First-principles data

With r2SCAN, we obtain for Ba9BiAs2O3 (P-3m1) (remark: doubtful: the cell and its end members may not have kept one structure) an alloy formation enthalpy from the Pm-3m parent compounds Ba3BiO and Ba3AsO of 4.135 meV atom⁻¹.